Computed values

* CuGa3Bi2Te2 in P-4m2, #115: GGA-PBEsol lowest zone-centre optic mode frequency (negative when imaginary) 28.23 cm⁻¹, lattice thermal conductivity at 300 K, averaged over x, y and z 7.204 W/(m·K), phonon thermal conductivity perpendicular to the c-axis at 300 K 7.872 W/(m·K), isotopically pure lattice thermal conductivity κ_pure at 300 K, averaged over x, y and z 7.288 W/(m·K)